{"formula": "Be4CdS3Te2", "sg": "Imm2, no. 44", "xc": "DFT-HSE06", "unit-cell volume (20 atoms) [Å³]": 386.2}
{"formula": "Hf2Se6Zr", "sg": "P-3m1, no. 164", "xc": "PBE+D3(BJ)", "unit cell volume (Z = 1) [Å³]": 218.4}
{"formula": "AgIn2NiSb2", "sg": "F222, no. 22", "xc": "BEEF-vdW", "unit cell volume (Z = 4) [Å³]": 541.4}
{"formula": "CeLiO2", "sg": "P4/mmm, no. 123", "xc": "DFT-r2SCAN", "unit-cell volume [Å³]": 48.12, "number of atoms in the cell": 4}
{"formula": "nickel subselenide", "sg": "Cmcm, no. 63", "xc": "MACE-MPA-0 (machine-learned potential)", "volume of the conventional unit cell [Å³]": 276.3, "number of atoms in the cell": 20}
{"formula": "Al2InO6Sc", "sg": "R3, no. 146", "xc": "DFT-PBEsol", "volume of the conventional unit cell (hexagonal axes, 30 atoms) [Å³]": 298.3}
{"formula": "hexagonal germanium(IV) oxide", "xc": "DFT-PBE", "unit cell volume [Å³]": 129.6, "number of formula units Z": 3, "volume per atom [Å³]": 14.40}
{"formula": "AlSn3V12", "sg": "Fm-3, no. 202", "xc": "SevenNet-l3i5 (machine-learned potential)", "unit-cell volume (64 atoms) [Å³]": 958.9, "volume per atom [Å³]": 14.98}
{"formula": "BaTiN2", "sg": "P4/nmm", "xc": "DFT-r2SCAN", "unit-cell volume (8 atoms) [Å³]": 127.7}
{"formula": "Ga2In5P3Sb4", "sg": "R3m, no. 160", "xc": "Hartree-Fock", "volume of the unit cell (hexagonal axes, Z = 3) [Å³]": 1281}
{"formula": "CoFeMnNi9", "sg": "P4mm, no. 99", "xc": "PET-OMat-S (machine-learned potential)", "unit cell volume [Å³]": 132.5, "number of atoms in the cell": 12, "volume per atom [Å³]": 11.04}
{"formula": "Au3Cu2Pt2", "sg": "P-1, no. 2", "xc": "DFT-r2SCAN", "volume of the conventional unit cell (7 atoms) [Å³]": 107.2}
{"formula": "Ba2LaO6Ta", "sg": "R-3, no. 148", "xc": "PET-OMat-S (machine-learned potential)", "unit cell volume (hexagonal axes) [Å³]": 497.2, "number of formula units Z": 3, "volume per atom [Å³]": 16.57}
{"formula": "Co2SiO4", "sg": "I-42d", "xc": "DFT-HSE06", "cell volume (28 atoms) [Å³]": 322.0, "volume per atom [Å³]": 11.50}
{"formula": "CaMg", "sg": "Pm-3m, no. 221", "xc": "DFT-r2SCAN", "cell volume [Å³]": 62.66, "number of formula units Z": 1, "volume per atom [Å³]": 31.33}
{"formula": "SrAl2O4", "sg": "P21", "xc": "DFT-r2SCAN", "cell volume V (Z = 4) [Å³]": 383.6, "volume per atom [Å³]": 13.70}